First-principles data

When La3Pd4Ga7 (Immm) is calculated with DFT-r2SCAN, the unit cell volume (Z = 2) is 546.3 Å³ and the volume per atom is 19.51 Å³.
We ran DFT-PBE on Ba3V4O13 (C2/c) (remark: it relaxed far from the starting structure) and found that its unit cell volume (Z = 4) is 1406 Å³.
We ran DFT-PBEsol on antiperovskite Y3TlC (Pm-3m) and found that its unit cell volume is 114.4 Å³ and its number of formula units Z is 1.
When Ag2BrCl (P4/mmm) is calculated with vdW-DF-cx, the unit cell volume is 89.56 Å³ and the number of formula units Z is 1.
We ran DFT-PBEsol on PtPd3Ge4 (Pm) and found that its unit cell volume (8 atoms) is 127.2 Å³.
When orthorhombic perovskite terbium scandate is calculated with r2SCAN+D3, the unit cell volume (20 atoms) is 244.0 Å³ and the volume per atom is 12.20 Å³.
When SiTi (I-4m2, tetragonal) is calculated with DFT-PBE, the unit cell volume is 63.98 Å³ and the number of atoms in the cell is 4.
We ran revTPSS on calcium aluminum silicon nitride (CaAlSiN3) (Cc, monoclinic) and found that its unit cell volume (Z = 4) is 283.2 Å³.
We ran vdW-DF-cx on Zn3SSeTe (Cm, monoclinic) and found that its unit cell volume (12 atoms) is 287.4 Å³.
When La2Ni4P3 (I-4m2, tetragonal) is calculated with MACE-MPA-0 (machine-learned potential), the unit cell volume (Z = 2) is 297.7 Å³ and the volume per atom is 16.54 Å³.
We ran DFT-r2SCAN on Li2HgSn (Fm-3m, cubic) and found that its unit cell volume is 297.6 Å³ and its number of atoms in the cell is 16.
We ran DFT-PBE on Hf2NbTa2C5 (Imm2) and found that its unit cell volume is 234.2 Å³ and its number of formula units Z is 2.
We ran DFT-PBE on LiPt2CuO6 (R32, rhombohedral) and found that its unit cell volume (hexagonal axes, Z = 3) is 317.9 Å³.
We ran BLYP on K5AuO2Se (P4/mmm, tetragonal) and found that its unit cell volume is 275.5 Å³ and its number of atoms in the cell is 9.
We ran DFT-r2SCAN on CaMg5Cu2 (Immm, orthorhombic) and found that its unit cell volume is 344.3 Å³, its number of formula units Z is 2 and its volume per atom is 21.52 Å³.
We ran PET-OMat-S (machine-learned potential) on MoNi3 (Pmmn, orthorhombic) and found that its unit cell volume (Z = 2) is 94.41 Å³.
We ran r2SCAN+U on Cu3O4 (I4_1/amd, tetragonal) and found that its unit cell volume is 275.2 Å³ and its number of formula units Z is 4.
When SnCdGe2Sb4 (Cm, monoclinic) is calculated with DFT-PBEsol, the unit cell volume (16 atoms) is 477.7 Å³ and the volume per atom is 29.86 Å³.
We ran DFT-PBEsol on alpha-NiS (P63/mmc) and found that its unit cell volume (Z = 2) is 50.96 Å³.
We ran DFT (LDA) on Cr2Ti2C3Si (P3m1, trigonal) and found that its unit cell volume is 160.5 Å³, its number of formula units Z is 2 and its volume per atom is 10.03 Å³.
When LiMgI3 (R3, rhombohedral) is calculated with r2SCAN+rVV10, the unit cell volume (hexagonal axes) is 935.7 Å³, the number of formula units Z is 6 and the volume per atom is 31.19 Å³.
We ran bond-order (force field) on zinc blende cadmium(II) selenide and found that its unit cell volume is 220.8 Å³ and its number of atoms in the cell is 8.
When LiInO2 (R-3m) is calculated with MACE-MPA-0 (machine-learned potential), the unit cell volume (hexagonal axes, Z = 3) is 135.7 Å³.
When AlIrF6 (R-3, rhombohedral) is calculated with mBEEF, the unit cell volume (hexagonal axes) is 279.2 Å³ and the number of formula units Z is 3.
When ScInGaAlS6 (R3, rhombohedral) is calculated with SevenNet-0+D3(BJ) (machine-learned potential), the unit cell volume (hexagonal axes, 30 atoms) is 579.2 Å³.
We ran DFT-HSE06 on platinum monosulfide (PtS) (P4_2/mmc, tetragonal) and found that its unit cell volume (Z = 2) is 74.40 Å³ and its volume per atom is 18.60 Å³.
When sodium zirconium chloride (Na2ZrCl6) (P-31m, trigonal) is calculated with HSE06+D3, the unit cell volume is 219.2 Å³ and the number of atoms in the cell is 9.
When GdAs (Fm-3m) is calculated with rev-vdW-DF2, the unit cell volume is 201.1 Å³, the number of formula units Z is 4 and the volume per atom is 25.14 Å³.
We ran DFT-PBEsol on CGe14Si (P3m1, trigonal) and found that its unit cell volume (Z = 1) is 341.9 Å³.
When GeBi2S2Te2 (Pmm2, orthorhombic) is calculated with PET-OMat-S (machine-learned potential), the unit cell volume (14 atoms) is 452.1 Å³.
We ran optB88-vdW on CsCdInTe3 (C2/c, monoclinic) and found that its unit cell volume (Z = 16) is 3937 Å³.
When KBr (Pm-3m) is calculated with PET-OMat-S (machine-learned potential), the unit cell volume is 66.01 Å³, the number of atoms in the cell is 2 and the volume per atom is 33.00 Å³.